DFT results

zinc blende gallium arsenide (uniaxial strain ε = -2.4% along [110]) was studied in bond-order (force field), where its strain energy equals 4.486 meV/atom and its tension-positive uniaxial stress equals -2.626 GPa.

When FeO(OH) (goethite, Pnma) is measured, the formation enthalpy is -558.1 kJ/mol (298 K). Within r²SCAN, ε-iron oxyhydroxide in Pmn2_1, #31 is found to have an E_form of -1.44 eV atom⁻¹.

Within PBEsol, quasi-harmonic to first order, the Y-Sc-Tc compound Y2ScTc in Pnma, #62 is found to have a direction-averaged linear CTE at 300 K from PBEsol of 8.7 ×10⁻⁶ K⁻¹, an average linear thermal expansion coefficient from 300 to 1000 K calculated with PBEsol of 9.2 ×10⁻⁶ K⁻¹, an average Grüneisen parameter at 300 K (PBEsol) of 1.00 and a PBEsol thermal pressure coefficient at 300 K of 1.67 MPa/K.

Within r2SCAN+rVV10, from the optical spectrum, Na2SnBi in P4/mmm is found to have an intraband plasma frequency of 7.57 eV.